Simulation summary

r2SCAN meta-GGA predicts that La6CN3F2 (space group C2/m) has a zz component of the C electric-field-gradient tensor in its principal axis system of -0.71 ×10²¹ V/m², a ηQ(C) of 0.11, a zz component of the F electric-field-gradient tensor in its principal axis system of 0.24 ×10²¹ V/m² and a ηQ(F) of 0.24.
r²SCAN+U gives BaEr2CoO5 (space group Pnma, #62) a zz component of the Ba electric-field-gradient tensor in its principal axis system of 10.4 ×10²¹ V/m², a ηQ(Ba) of 0.12, a magnitude of CQ(Ba) of 59.2 MHz, a highest-frequency Ba NQR line of 29.7 MHz, a zz component of the Co electric-field-gradient tensor in its principal axis system of 9.94 ×10²¹ V/m² and a ηQ(Co) of 0.52.
r²SCAN+rVV10 gives Rb2PbPuTe4 (space group P2/m, #10) a zz component of the Pb electric-field-gradient tensor in its principal axis system of 4.01 ×10²¹ V/m² and a ηQ(Pb) of 0.29.
r2SCAN meta-GGA predicts that Mg2Ag3Ga2 (space group Immm, #71) has a zz component of the Mg electric-field-gradient tensor in its principal axis system of -0.30 ×10²¹ V/m², a ηQ(Mg) of 0.05, a magnitude of CQ(Mg) of 1.45 MHz, a highest-frequency Mg NQR line of 0.434 MHz, a zz component of the Ga electric-field-gradient tensor in its principal axis system of 7.82 ×10²¹ V/m² and a ηQ(Ga) of 0.47.
r2SCAN meta-GGA predicts that Nb2ZnC (space group P63/mmc) has a zz component of the Nb electric-field-gradient tensor in its principal axis system of 3.81 ×10²¹ V/m², a ηQ(Nb) of 0.00, a magnitude of CQ(Nb) of 29.5 MHz, a highest-frequency Nb NQR line of 4.92 MHz, a zz component of the Zn electric-field-gradient tensor in its principal axis system of -8.26 ×10²¹ V/m² and a ηQ(Zn) of 0.00.
r2SCAN meta-GGA gives MoFeGaC (space group P-3m1, #164) a zz component of the Ga electric-field-gradient tensor in its principal axis system of -11.3 ×10²¹ V/m², a ηQ(Ga) of 0.01, a magnitude of CQ(Ga) of 46.9 MHz and a highest-frequency Ga NQR line of 23.5 MHz.
r2SCAN meta-GGA predicts that Ta2ReBe2 (space group P4/mbm, #127) has a zz component of the Ta electric-field-gradient tensor in its principal axis system of -1.31 ×10²¹ V/m², a ηQ(Ta) of 0.52, a magnitude of CQ(Ta) of 100 MHz, a highest-frequency Ta NQR line of 20.9 MHz, a zz component of the Re electric-field-gradient tensor in its principal axis system of 26.7 ×10²¹ V/m² and a ηQ(Re) of 0.00.
r²SCAN+U predicts that T′-phase praseodymium cuprate has a zz component of the Cu electric-field-gradient tensor in its principal axis system of -6.19 ×10²¹ V/m², a ηQ(Cu) of 0.00, a magnitude of CQ(Cu) of 32.9 MHz and a highest-frequency Cu NQR line of 16.5 MHz.
r2SCAN meta-GGA predicts that Sr2Pd3AuAl4 (space group P-4m2, #115) has a zz component of the Sr electric-field-gradient tensor in its principal axis system of 1.56 ×10²¹ V/m², a ηQ(Sr) of 0.34, a magnitude of CQ(Sr) of 11.5 MHz and a highest-frequency Sr NQR line of 1.90 MHz.
r2SCAN meta-GGA predicts that Sc8InGa2 (space group Immm) has a zz component of the In electric-field-gradient tensor in its principal axis system of -3.12 ×10²¹ V/m², a ηQ(In) of 0.45, a magnitude of CQ(In) of 58.2 MHz, a highest-frequency In NQR line of 9.55 MHz, a zz component of the Ga electric-field-gradient tensor in its principal axis system of -4.83 ×10²¹ V/m² and a ηQ(Ga) of 0.93.
r2SCAN meta-GGA gives LaPaPt2Ge2 (space group P-3m1, #164) a zz component of the La electric-field-gradient tensor in its principal axis system of -0.69 ×10²¹ V/m², a ηQ(La) of 0.00, a magnitude of CQ(La) of 3.43 MHz, a highest-frequency La NQR line of 0.736 MHz and a ηQ(Ge) of 0.00.
r2SCAN meta-GGA predicts that Ti4WAl3 (space group P4/mmm, #123) has a zz component of the Ti electric-field-gradient tensor in its principal axis system of 3.28 ×10²¹ V/m², a ηQ(Ti) of 0.84, a magnitude of CQ(Ti) of 19.6 MHz, a highest-frequency Ti NQR line of 3.89 MHz, a zz component of the W electric-field-gradient tensor in its principal axis system of -0.64 ×10²¹ V/m² and a ηQ(W) of 0.00.
r²SCAN+U gives langbeinite-type Rb2Mn2(SO4)3 a zz component of the S electric-field-gradient tensor in its principal axis system of -0.47 ×10²¹ V/m², a ηQ(S) of 0.95, a magnitude of CQ(S) of 0.793 MHz and a highest-frequency S NQR line of 0.452 MHz.
r2SCAN meta-GGA gives HfRuPtAl (space group I-4m2, #119) a zz component of the Al electric-field-gradient tensor in its principal axis system of 0.31 ×10²¹ V/m², a ηQ(Al) of 0.00, a magnitude of CQ(Al) of 1.08 MHz and a highest-frequency Al NQR line of 0.325 MHz.
r²SCAN+rVV10 gives Y4PBr6 (space group Pbam, #55) a zz component of the P electric-field-gradient tensor in its principal axis system of 0.50 ×10²¹ V/m² and a ηQ(P) of 0.60.
r2SCAN meta-GGA gives BaIn4Ga2 (space group Cmmm, #65) a zz component of the Ba electric-field-gradient tensor in its principal axis system of 1.47 ×10²¹ V/m², a ηQ(Ba) of 0.60, a magnitude of CQ(Ba) of 8.38 MHz, a highest-frequency Ba NQR line of 4.44 MHz, a zz component of the Ga electric-field-gradient tensor in its principal axis system of -1.01 ×10²¹ V/m² and a ηQ(Ga) of 0.80.
r²SCAN+U gives CaNiP2O7 (space group P-1, #2) a zz component of the Ca electric-field-gradient tensor in its principal axis system of 4.62 ×10²¹ V/m², a ηQ(Ca) of 0.87, a magnitude of CQ(Ca) of 4.56 MHz, a highest-frequency Ca NQR line of 0.897 MHz, a zz component of the Ni electric-field-gradient tensor in its principal axis system of 4.36 ×10²¹ V/m² and a ηQ(Ni) of 0.02.
r²SCAN+rVV10 predicts that C20H24Cl4N2O4Pd (space group P-1, #2) has a zz component of the N electric-field-gradient tensor in its principal axis system of 2.57 ×10²¹ V/m², a ηQ(N) of 0.97, a magnitude of CQ(N) of 1.27 MHz and a highest-frequency N NQR line of 1.26 MHz.
r2SCAN meta-GGA predicts that ScRh8 (space group I4/mmm, #139) has a zz component of the Sc electric-field-gradient tensor in its principal axis system of 0.23 ×10²¹ V/m², a ηQ(Sc) of 0.00, a magnitude of CQ(Sc) of 1.23 MHz and a highest-frequency Sc NQR line of 0.263 MHz.
r2SCAN meta-GGA predicts that CaY2Cu6 (space group P6/mmm, #191) has a zz component of the Y electric-field-gradient tensor in its principal axis system of -4.74 ×10²¹ V/m², a ηQ(Y) of 0.00, a zz component of the Cu electric-field-gradient tensor in its principal axis system of 5.08 ×10²¹ V/m², a ηQ(Cu) of 0.39, a magnitude of CQ(Cu) of 27.0 MHz and a highest-frequency Cu NQR line of 13.9 MHz.
r2SCAN meta-GGA predicts that KY(SeO4)2 (space group C2/m, #12) has a zz component of the Se electric-field-gradient tensor in its principal axis system of -6.11 ×10²¹ V/m² and a ηQ(Se) of 0.23.
r²SCAN+rVV10 predicts that C14H16N2O5S (space group P-1, #2) has a zz component of the S electric-field-gradient tensor in its principal axis system of -21.7 ×10²¹ V/m², a ηQ(S) of 0.87, a magnitude of CQ(S) of 36.5 MHz and a highest-frequency S NQR line of 20.4 MHz.
r²SCAN+rVV10 gives AlH2Cl3 (space group Cmcm) a zz component of the Al electric-field-gradient tensor in its principal axis system of -1.13 ×10²¹ V/m², a ηQ(Al) of 0.19, a magnitude of CQ(Al) of 4.01 MHz, a highest-frequency Al NQR line of 1.19 MHz, a zz component of the H electric-field-gradient tensor in its principal axis system of 3.17 ×10²¹ V/m² and a ηQ(H) of 0.03.
r2SCAN meta-GGA predicts that Sr2SnO2Se2 (space group C2/m, #12) has a zz component of the O electric-field-gradient tensor in its principal axis system of 9.75 ×10²¹ V/m², a ηQ(O) of 0.06, a magnitude of CQ(O) of 6.03 MHz, a highest-frequency O NQR line of 1.81 MHz, a zz component of the Se electric-field-gradient tensor in its principal axis system of -16.6 ×10²¹ V/m² and a ηQ(Se) of 0.28.
r2SCAN meta-GGA gives YPuO2Te (space group I4mm, #107) a zz component of the Te electric-field-gradient tensor in its principal axis system of -2.44 ×10²¹ V/m² and a ηQ(Te) of 0.43.
r²SCAN+rVV10 predicts that MgZnSe2 (space group Pnma) has a zz component of the Mg electric-field-gradient tensor in its principal axis system of 1.14 ×10²¹ V/m², a ηQ(Mg) of 0.46, a magnitude of CQ(Mg) of 5.51 MHz, a highest-frequency Mg NQR line of 1.59 MHz, a zz component of the Zn electric-field-gradient tensor in its principal axis system of 2.26 ×10²¹ V/m² and a ηQ(Zn) of 0.84.
r2SCAN meta-GGA predicts that calcium hexafluorotitanate (space group R-3, #148) has a zz component of the Ca electric-field-gradient tensor in its principal axis system of -0.127 ×10²¹ V/m², a ηQ(Ca) of 0.00, a magnitude of CQ(Ca) of 0.125 MHz, a highest-frequency Ca NQR line of 0.027 MHz, a zz component of the Ti electric-field-gradient tensor in its principal axis system of -0.099 ×10²¹ V/m² and a ηQ(Ti) of 0.00.
r²SCAN+rVV10 predicts that Ba2ZrOSe3 (space group Immm, #71) has a zz component of the Ba electric-field-gradient tensor in its principal axis system of 5.70 ×10²¹ V/m², a ηQ(Ba) of 0.05, a magnitude of CQ(Ba) of 32.5 MHz, a highest-frequency Ba NQR line of 16.3 MHz, a zz component of the Zr electric-field-gradient tensor in its principal axis system of -22.2 ×10²¹ V/m² and a ηQ(Zr) of 0.02.
r2SCAN meta-GGA predicts that HfMn6GaSn5 (space group P-6m2, #187) has a zz component of the Hf electric-field-gradient tensor in its principal axis system of 3.54 ×10²¹ V/m², a ηQ(Hf) of 0.20, a magnitude of CQ(Hf) of 288 MHz, a highest-frequency Hf NQR line of 61.5 MHz, a zz component of the Mn electric-field-gradient tensor in its principal axis system of -4.11 ×10²¹ V/m² and a ηQ(Mn) of 0.57.
r2SCAN meta-GGA gives Li4Sr3As2P2 (space group Immm) a zz component of the Li electric-field-gradient tensor in its principal axis system of 0.047 ×10²¹ V/m², a ηQ(Li) of 0.97, a magnitude of CQ(Li) of 0.045 MHz, a highest-frequency Li NQR line of 0.026 MHz, a zz component of the As electric-field-gradient tensor in its principal axis system of 3.06 ×10²¹ V/m² and a ηQ(As) of 0.67.
r²SCAN+rVV10 predicts that Tl2Cu2ThTe4 (space group C2/m, #12) has a zz component of the Tl electric-field-gradient tensor in its principal axis system of 2.75 ×10²¹ V/m², a ηQ(Tl) of 0.86, a zz component of the Cu electric-field-gradient tensor in its principal axis system of 1.23 ×10²¹ V/m², a ηQ(Cu) of 0.26, a magnitude of CQ(Cu) of 6.56 MHz and a highest-frequency Cu NQR line of 3.32 MHz.
r2SCAN meta-GGA gives LaMgCu2Ge2 (space group P-3m1, #164) a zz component of the La electric-field-gradient tensor in its principal axis system of 0.04 ×10²¹ V/m², a ηQ(La) of 0.00, a magnitude of CQ(La) of 0.202 MHz, a highest-frequency La NQR line of 0.043 MHz, a zz component of the Mg electric-field-gradient tensor in its principal axis system of 0.15 ×10²¹ V/m² and a ηQ(Mg) of 0.00.